DFT results

| Crystal | Symmetry | Method | Result |
|---|---|---|---|
| Ni2Pt | Pnma, no. 62 | r2SCAN | electronic density of states N(EF) with SO coupling 0.71 per eV per atom; cohesive energy with SOC 4.84 eV atom⁻¹ |
| TaZn2Al | P4/mmm, no. 123 | r2SCAN | electronic density of states N(EF) with SO coupling 0.20 per eV per atom; cohesive energy with SOC 3.72 eV atom⁻¹ |
| CuSbTeO6 | P-31c, no. 163 | r2SCAN+U | electronic density of states N(EF) with SO coupling 0.04 per eV per atom |
| ScHf4Zn5 | P4/mmm | r2SCAN | electronic density of states N(EF) with SO coupling 0.47 per eV per atom; cohesive energy with SOC 3.81 eV atom⁻¹ |
| RhPd2Pt6 | C2/m | r2SCAN | electronic density of states N(EF) with SO coupling 1.32 per eV per atom |
| YIrPtSi2 | P4/nmm, no. 129 | r2SCAN | electronic density of states N(EF) with SO coupling 0.28 per eV per atom; cohesive energy with SOC 6.17 eV atom⁻¹ |
| Zr8Bi2S | C2/m, no. 12 | r2SCAN | electronic density of states N(EF) with SO coupling 0.64 per eV per atom |
| Fe4Pd7Pt | P-1 | r2SCAN | electronic density of states N(EF) with SO coupling 0.69 per eV per atom |
| Hf3ZrN2 | C2/m, no. 12 | r2SCAN | electronic density of states N(EF) with SO coupling 0.74 per eV per atom; cohesive energy with SOC 6.90 eV atom⁻¹ |
| Sr2Ir3Ga9 | C2/c, no. 15 | r2SCAN | electronic density of states N(EF) with SO coupling 0.34 per eV per atom |
| Na3U2NpN6 | C2/m | r2SCAN | electronic density of states N(EF) with SO coupling 0.38 per eV per atom |
| Au8Sn2Ge | C2/m, no. 12 | r2SCAN | electronic density of states N(EF) with SO coupling 0.34 per eV per atom |